First-principles data

Q: What does DFT-LDA give for HfFeSi (Pnma)?
A: The calculated band gap E_g is 0.00 eV.